DFT results

1. Fr3NaBrCl3 (Amm2): PET-MAD-S 1.6 (machine-learned potential) unit-cell volume (16 atoms) 647.3 Å³